* ordered Cd₀.₅Hg₀.₂₅Zn₀.₂₅S₀.₂₅Te₀.₇₅ (Amm2): DFT-HSE06 calculated smallest direct gap 0.584 eV
* hydrogen (H) (Pa3̄), at 3 GPa: rSCAN calculated smallest direct gap 10.13 eV [experimental value: H2 (solid, P63/mmc): optical gap = 10.9 eV (electronic excitation threshold at zero pressure)]
* Ca₂CdSeO₆ (R3), lattice fixed to that of Ca₂CdTeO₆: B3LYP calculated smallest direct gap 3.030 eV
* Cs2RuO2Cl4 (I4/mmm), (100) surface, 3.6 Å film: DFT-HSE06 calculated smallest direct gap 3.321 eV
* Cs₂LiLuI₆ (Fm3̄m): DFT-HSE06 calculated smallest direct gap 4.347 eV
* CsBiSSe (R3m), biaxially strained by -1.6% in the (0001) plane: DFT-HSE06 calculated smallest direct gap 2.302 eV, energy relative to the unstrained cell 3.598 meV/atom, mean in-plane stress, positive in tension -1.141 GPa
* Ba₂ZnBi₂ (Cmc2₁), (100) face, film thickness 9.7 Å: DFT-HSE06 calculated smallest direct gap 0.826 eV
* PbMgSnS3 (P3m1): DFT-HSE06 calculated smallest direct gap 0.879 eV